With r2SCAN+U, we obtain for maricite-type sodium iron(II) phosphate (NaFePO4) a 50 K vibrational entropy of 6.3 J/(mol K), a 100 K vibrational entropy of 29.4 J/(mol K), a 200 K vibrational entropy of 81.2 J/(mol K), a 298 K vibrational entropy of 124.6 J/(mol K), a 600 K vibrational entropy of 222.6 J/(mol K) and a 1000 K vibrational entropy of 305.2 J/(mol K).